r2SCAN predicts that Cd₈SeTe₇ (P4̄m2) has a unit-cell volume of 550.3 Å³, a number of formula units Z of 1 and a volume per atom of 34.39 Å³.

MACE-MPA-0 (machine-learned potential) predicts that cristobalite-type aluminium orthophosphate (I4̄) has a unit cell volume of 196.5 Å³ and a number of formula units Z of 2.

PET-MAD-S 1.6+D3(BJ) (machine-learned potential) predicts that Cd4SSe3 (Pm) has a volume of the unit cell of 219.6 Å³ and a number of formula units Z of 1.

HSE06 gives KAlO₂ (potassium metaaluminate) (Ima2) a cell volume V (16 atoms) of 232.8 Å³.

PBE predicts that GeSi₅ (P3m1) has a volume of the unit cell (Z = 1) of 125.4 Å³.

PET-OMAD-S (machine-learned potential) gives AlGaSb₂ (P3m1) a unit-cell volume of 115.3 Å³ and a number of formula units Z of 1.

PET-OMAD-S (machine-learned potential) predicts that InI (Cmcm) has a unit cell volume (8 atoms) of 276.0 Å³ and a volume per atom of 34.50 Å³.

PET-OMat-S (machine-learned potential) gives ZrIrAs (P4/nmm) a unit-cell volume (6 atoms) of 123.1 Å³.

r2SCAN+rVV10 gives In4N2PAs (I-4) a unit cell volume (Z = 2) of 326.5 Å³.

PBEsol predicts that Hf₃Al (Pmmn) has a unit-cell volume of 158.9 Å³ and a number of atoms in the cell of 8.

PBEsol predicts that CsAgBr2 (P4/nmm) has a volume of the conventional unit cell (Z = 2) of 272.6 Å³ and a volume per atom of 34.08 Å³.

LDA predicts that GaIBr (C2/m) has a unit-cell volume (Z = 4) of 401.5 Å³.

r2SCAN predicts that Zr15MnSi16 (C2) has a cell volume (64 atoms) of 1119 Å³.

PBEsol gives Si₂CGe (R3m) a volume of the unit cell (hexagonal axes) of 177.0 Å³ and a number of formula units Z of 3.

PBEsol gives Sr₂CaI₆ (P6̄2m) a volume of the unit cell of 314.1 Å³, a number of formula units Z of 1 and a volume per atom of 34.90 Å³.

LDA gives epsilon-indium(II) selenide (P6̄m2) a volume of the unit cell of 221.5 Å³, a number of atoms in the cell of 8 and a volume per atom of 27.69 Å³.